Simulation summary

Task: estimate the r2SCAN with spin–orbit coupling result for electrons in AgCuAl2Te4 [I-4].
Answer: thermoelectric power at 900 K and a carrier density of 1e+18 cm⁻³ -536 uV/K, thermoelectric power at 900 K and a carrier density of 1e+19 cm⁻³ -352 uV/K, thermoelectric power at 900 K and a carrier density of 1e+20 cm⁻³ -220 uV/K and thermoelectric power at 900 K and a carrier density of 1e+21 cm⁻³ -126 uV/K

Q: What does DFT (r2SCAN) give for F₇Rb₂Te [No. 15]?
A: The energy above the convex hull is 43 meV atom⁻¹, the cohesion energy is 3.50 eV per atom, the mass density is 4.18 g/cc and the heat of formation with spin-orbit effects included is -2.496 eV per atom.

Q: What does HSE06 with spin–orbit coupling give for mobile electrons in Ca₂MgO₃ [No. 164]?
A: The thermoelectric power at 300 K and a carrier density of 1e+18 cm⁻³ is -551 uV/K, the thermoelectric power at 300 K and a carrier density of 1e+19 cm⁻³ is -354 uV/K, the thermoelectric power at 300 K and a carrier density of 1e+20 cm⁻³ is -169 uV/K and the thermoelectric power at 300 K and a carrier density of 1e+21 cm⁻³ is -49 uV/K.

Task: estimate the hybrid DFT (HSE06) result for Ge in place of Ga at the interface of Al(001) on GaAs(001), ending in As (1.56×10¹⁴ per cm²) (remark: an idealized interface; the same calculation in r2SCAN failed its lab check on Si and Ge).
Answer: relative energy (Ga site in bulk-like GaAs vs. main interface site) 0.70 eV, relative energy for Ga-site substitution in the fourth GaAs atomic layer (main interface site = 0) 0.28 eV and relative energy (Ga site in the 2nd atomic layer of GaAs vs. main interface site) 0.00 eV

Task: estimate the r2SCAN+rVV10 result for bcc Cs(100)/rock-salt MgO(100) (remark: this method failed a lab check: work of separation).
Answer: separation work 0.173 J/m2

Q: What does r2SCAN with HSE06's shift give for a-Ge-Nb-Ti-O (cation ratio Ge:Nb:Ti = 69:26:5) (remark: a learned potential made the glass)?
A: The calculated optical gap E_opt from Tauc extrapolation is 4.633 eV and the n at 633 nm is 1.825.

Task: estimate the r2SCAN+rVV10 result for cubic Cu₃TaS₄(110)/β-K₂SO₄(001).
Answer: shortest interatomic distance across the interface 1.94 Å

Task: estimate the r2SCAN+rVV10 result for Br₃CuZn [No. 12].
Answer: m*e (∥ layers) 0.30 m0, conduction-band density-of-states effective mass 0.32 m0, NC (300 K) 4.5e+18 cm⁻³, energy distance from the lowest conduction band to the next 0.97 eV, valence-band hole effective mass 2.8 m0 and hole effective mass parallel to the layers 1.9 m0

Q: What does r2SCAN+rVV10 give for Al₃InSb₄ [No. 215]?
A: The averaged In self-IFC is 125 N/m, the averaged Al self-IFC is 128 N/m and the averaged Sb self-IFC is 143 N/m.

Q: What does DFT (PBEsol) give for Cu₂MoNi₃Pd₂ [No. 25] ((1,1) superlattice)?
A: The atomic volume is 12.3 Å3/atom.

Q: What does r2SCAN with spin–orbit coupling give for mobile electrons in BiCuO₃ [No. 62] (remark: The undoped crystal's own electrons and holes change the coefficient by 10 μV/K or more up to 10¹⁸ per cm³ at 600 K and up to 10¹⁹ at 900 K, and the second set's often at heavier doping and lower temperature too. Those values hang on the gap, and on giving electrons and holes the same relaxation time. r2SCAN usually makes a gap too narrow)?
A: The thermoelectric power at 300 K and a carrier density of 1e+18 cm⁻³ is -698 uV/K, the thermoelectric power at 300 K and a carrier density of 1e+19 cm⁻³ is -500 uV/K, the thermoelectric power at 300 K and a carrier density of 1e+20 cm⁻³ is -305 uV/K and the thermoelectric power at 300 K and a carrier density of 1e+21 cm⁻³ is -126 uV/K.

Q: What does hybrid DFT (HSE06) give for the tetragonal ZnSnP₂(100)/cubic AlAs(100) heterointerface, fit 2 (remark: not checked against measurements)?
A: The barrier height for holes going from ZnSnP₂ to AlAs is 0.19 eV and the barrier height for electrons going from AlAs to ZnSnP₂ is -0.06 eV.

Q: What does HSE06 with spin–orbit coupling give for mobile electrons in Cd₂SSe [No. 122]?
A: The (PF/τ)_max (300 K) is 1.5 ×10¹⁰ W/(m K² s), the (PF/τ)_max (600 K) is 4.1 ×10¹⁰ W/(m K² s) and the (PF/τ)_max (900 K) is 7.4 ×10¹⁰ W/(m K² s).

Q: What does r2SCAN+rVV10 with HSE06 band edges give for As vacancy in Sb4As2Se3 [C2/m] (in the growth that favours it most) (remark: further charges may be stable)?
A: The defect formation energy with EF halfway between the VBM and CBM is 0.89 eV.

Q: What does r2SCAN with the coupling to phonons give for AuSiTh [No. 187]?
A: The r2SCAN Sommerfeld coefficient is 11.59 mJ/(mol K²).

Task: estimate the DFT (r2SCAN) result for LaMg3Zn [P21/m].
Answer: density of electronic states at εF 0.75 per eV per atom

Q: What does DFT (r2SCAN) give for Au₂In₂Pd₃ [No. 12]?
A: The ρλ product along the least favorable axis is 12.2 ×10⁻¹⁶ Ω m².

Q: What does DFT (r2SCAN) give for AgS₄ScTi [No. 74]?
A: The heat of formation is -1.47 eV per atom.

Q: What does DFT (r2SCAN) give for NaO₄PZn [No. 14]?
A: The principal component of the electric field gradient at the sodium site is -1.03 ×10²¹ V/m², the electric field gradient asymmetry η at the sodium nucleus is 0.68, the Na quadrupolar coupling magnitude is 2.59 MHz, the highest Na NQR frequency is 1.39 MHz, the principal component of the electric field gradient at the zinc site is 1.42 ×10²¹ V/m² and the electric field gradient asymmetry η at the zinc nucleus is 0.95.

Q: What does DFT (r2SCAN) give for Au₃Cu₅Pd₃ [No. 8]?
A: The density of electronic states at εF is 0.28 per eV per atom.

Q: What does r2SCAN+U give for CoNiO₇P₂ [No. 5]?
A: The largest sphere-integrated spin magnetic moment is 2.64 μ_B.

Task: estimate the BEEF-vdW result for MnSb2 [Pa-3].
Answer: calculated band gap Eg 0.00 eV

Q: What does r2SCAN+U give for FeTiO4 [I-4m2]?
A: The net spin moment is 0.67 Bohr magnetons per atom.

Q: What does DFT (r2SCAN) give for Cd₃Ge₂PdY₃ [No. 189]?
A: The reflectance at a wavelength of 450 nm is 52 %, the reflectance at a wavelength of 550 nm is 44 %, the reflectance at a wavelength of 633 nm is 49 % and the reflectance at a wavelength of 650 nm is 49 %.

Q: What does DFT (r2SCAN) give for GaHf₃MnSb₂Zr₂ [No. 38] (ferromagnetic (100) planes stacked antiferromagnetically)?
A: The mass density is 9.346 g/cc and the average nearest-neighbor distance ⟨dNN⟩ is 2.807 Å.

Q: What does r2SCAN+rVV10 give for Y2Te3 [P21/m]?
A: The nearest-neighbour bond length d(Y–Te) is 2.97 Å.

Task: estimate the DFT (r2SCAN) result for AlCo₂Y₆ [No. 71].
Answer: saturation magnetisation μ_0M_s 0.017 T and electron spin polarisation at εF -11 %

Q: What does DFT (r2SCAN) give for BNi [No. 19]?
A: The interband ε2 at 3 eV is 11 and the interband ε2 at 5 eV is 7.6.

Task: estimate the DFT (r2SCAN) result for Ca3Ni3Cu [Cmcm].
Answer: shear modulus 29.2 GPa, E 75.9 GPa, Poisson coefficient 0.30, mass density 4.46 g/cc, modulus of hydrostatic compression 62.9 GPa and universal anisotropy factor AU 0.08

Task: estimate the DFT (r2SCAN) result for rock salt SSc [No. 225].
Answer: rms Fermi velocity 7.66 10⁵ m/s, plasma frequency along the a axis 6.71 eV, plasma energy along the b direction 6.71 eV and c-axis plasma energy ħω_p 6.71 eV

Task: estimate the DFT (r2SCAN) result for B₂Co₅CuSc₂ [No. 127].
Answer: Cu quadrupolar coupling magnitude 0.487 MHz, highest Cu NQR frequency 0.243 MHz, principal component of the electric field gradient at the boron site 0.22 ×10²¹ V/m², electric field gradient asymmetry η at the boron nucleus 0.06, B quadrupolar coupling magnitude 0.220 MHz and highest B NQR frequency 0.110 MHz

Q: What does r2SCAN+U give for F₆InMnSc [No. 149]?
A: The TCW is 0.35 K.